Computed values

Re2H [P-3m1]; r2SCAN; formation energy 0.02 eV/atom